Calculated properties

| formula | symmetry | case | functional | result |
|---|---|---|---|---|
| CuPt-ordered Ga2PAs | - | -0.5% (0001) biaxial strain | r²SCAN | a-axis lattice constant 3.909 angstrom; unit-cell edge length c 19.30 angstrom; theoretical density 4.785 g/cm³; average nearest-neighbor distance 2.379 angstrom; shortest As–neighbor distance in the first coordination shell 2.416 angstrom; maximum distance from As to its first-shell neighbors 2.450 angstrom |
| C6H24F2N12O10P2 | P1, no. 1 | - | r²SCAN + SOC | valence-band spin splitting 0.00 meV; CB spin splitting 0.00 meV |
| YTa7O19 | P-6c2 | neutral Ta vacancy, site 12l at 0.03 0.33 0.16, Ta-rich | r²SCAN | unrelaxed E_form 20.50 eV; change in total magnetic moment 1 μB |
| SrMg2Zn2Sn2 | R-3m, no. 166 | - | r²SCAN | magnitude of the Mg quadrupole coupling constant 0.678 MHz; frequency of the uppermost Mg NQR line 0.203 MHz; electric field gradient Vzz at Zn -1.37 ×10²¹ V/m²; EFG asymmetry parameter η at the Zn site 0.00; magnitude of the Zn quadrupole coupling constant 4.04 MHz; frequency of the uppermost Zn NQR line 1.21 MHz |